Calculated properties

1. Li2In2GeSe6 (space group Cc): DFT-PBEsol volume of the conventional unit cell 1119 Å³, number of formula units Z 4
2. ZrNbGe2Sb2 (space group P4mm): MACE-MPA-0 (machine-learned potential) conventional cell volume (Z = 1) 120.4 Å³
3. Ti8CN3 (space group C2/m): DFT-r2SCAN volume of the conventional unit cell (Z = 2) 301.2 Å³
4. MgZrSnO4 (space group Pc): r2SCAN+rVV10 volume of the unit cell (56 atoms) 756.0 Å³
5. Y2IrPd3 (space group R-3m): DFT-HSE06 unit-cell volume (hexagonal axes, 18 atoms) 330.3 Å³
6. K2CuCl3F (space group Amm2): r2SCAN+rVV10 conventional cell volume 342.7 Å³, number of atoms in the cell 14
7. PdIn6 (space group P4/mmm): SevenNet-0 (machine-learned potential) cell volume V (7 atoms) 179.3 Å³, volume per atom 25.61 Å³
8. HfTeH2 (space group R3m): PET-OMAD-S (machine-learned potential) volume of the unit cell (hexagonal axes) 158.9 Å³, number of formula units Z 3
9. TlCu3In6SiTe13 (space group R3): r2SCAN+rVV10 unit cell volume (hexagonal axes, 72 atoms) 2352 Å³, volume per atom 32.67 Å³
10. TiNb2 (space group Cmcm): DFT-PBEsol unit cell volume (Z = 4) 205.2 Å³
11. Na4CuTl3 (space group P-4m2): DFT-PBEsol volume of the conventional unit cell 188.3 Å³, number of atoms in the cell 8, volume per atom 23.54 Å³
12. AgAuSe (space group C2/m): r2SCANh cell volume 1079 Å³, number of atoms in the cell 48
13. TiZrCN (space group R3m): DFT-r2SCAN conventional cell volume (hexagonal axes, Z = 3) 134.8 Å³
14. Ag3PSe4 (space group Pmn21): PET-MAD-S 1.6 (machine-learned potential) cell volume V (Z = 2) 389.1 Å³
15. C16H12N8S2 (space group P-1): r2SCAN+rVV10 cell volume V (38 atoms) 382.7 Å³
16. CuIn2Sn2 (space group I4/mmm): optB88-vdW volume of the unit cell 250.7 Å³, number of formula units Z 2, volume per atom 25.07 Å³